Compound  Symmetry  Theory  Volume [Å³ per atom]
Ru3Pt3Ga10  P-4n2  DFT-r2SCAN  15.2
In4CN2O  I-42m  DFT-PBEsol  15.8
YbCaC2Br  #2  DFT-r2SCAN  19.5
Co4Mo4Si7  #139  DFT-r2SCAN  12.2